Simulation summary

[r²SCAN] Rb2CuAuI6 in I4/mmm: cell volume V = 801.1 Å³, number of atoms in the cell = 20
[Stillinger-Weber (force field)] rhombohedral Hg5S3Se2 in R3m, no. 160: cell volume V (hexagonal axes) = 788.0 Å³, number of formula units Z = 3, volume per atom = 26.27 Å³
[r²SCAN] Li3SrOsN3 in R-3: cell volume V (hexagonal axes, Z = 6) = 584.6 Å³
[GGA-PBEsol] rhombohedral Cs4HfI12Zr in R-3m, no. 166: cell volume V (hexagonal axes, 54 atoms) = 2300 Å³
[r²SCAN] monoclinic CeP4PuY2 in P2/m, no. 10: cell volume V = 191.2 Å³, number of atoms in the cell = 8
[r2SCAN+rVV10] tetragonal Fe6Sc2TaTi3 in I4mm, no. 107: cell volume V (24 atoms) = 323.6 Å³
[rVV10] monoclinic BrIPb in P2_1/m, no. 11: cell volume V = 239.6 Å³, number of atoms in the cell = 6
[PET-OMAD-S (machine-learned potential)] orthorhombic Cu2GaGe3Sr2 in Amm2, no. 38: cell volume V = 323.6 Å³, number of formula units Z = 2
[r²SCAN] orthorhombic AlIn3Mn2 in Fmmm, no. 69: cell volume V = 507.8 Å³, number of formula units Z = 4
[MACE-MPA-0 (machine-learned potential)] Pb2ZrRuO6 in P4/mmm: cell volume V = 139.8 Å³, number of formula units Z = 1, volume per atom = 13.98 Å³
[r2SCAN+SOC] monoclinic La4S3SeTe3 in C2, no. 5: cell volume V (Z = 2) = 731.1 Å³
[r²SCAN] KMgAs in P4/nmm: cell volume V = 160.0 Å³, number of atoms in the cell = 6
[r²SCAN] orthorhombic F7MgRh in Imma, no. 74: cell volume V = 518.4 Å³, number of formula units Z = 4
[HSE06+D3] rhombohedral Al2Se3 in R-3m, no. 166: cell volume V (hexagonal axes, Z = 3) = 322.8 Å³
[r2SCAN+rVV10] orthorhombic As2CrCs2 in Amm2, no. 38: cell volume V (Z = 4) = 679.2 Å³, volume per atom = 33.96 Å³
[r²SCAN] huntite-type B4Cr3GdO12: cell volume V (hexagonal axes, Z = 3) = 584.4 Å³
[r2SCAN+rVV10] monoclinic GeS2Sn in P2_1/c, no. 14: cell volume V = 365.4 Å³, number of atoms in the cell = 16
[rev-vdW-DF2] cubic Ag2F6GaLi in Fm-3m, no. 225: cell volume V = 480.7 Å³, number of formula units Z = 4, volume per atom = 12.02 Å³
[GGA-PBEsol] InPS2Se2 in P1: cell volume V (6 atoms) = 153.6 Å³
[r²SCAN] tetragonal O4ScU in I4_1/amd, no. 141: cell volume V (Z = 4) = 279.6 Å³
[r²SCAN] TiNiGe in Pnma: cell volume V = 164.5 Å³, number of formula units Z = 4
[PET-OMat-S (machine-learned potential)] monoclinic CoFe2Mn3 in P2/m, no. 10 (remark: not the ground state): cell volume V = 65.46 Å³, number of formula units Z = 1
[SevenNet-0 (machine-learned potential)] trigonal GeSi in P3m1, no. 156: cell volume V (6 atoms) = 130.8 Å³, volume per atom = 21.80 Å³
[PET-MAD-S 1.6+D3(BJ) (machine-learned potential)] orthorhombic CSi in Cmmm, no. 65: cell volume V = 114.1 Å³, number of formula units Z = 4, volume per atom = 14.26 Å³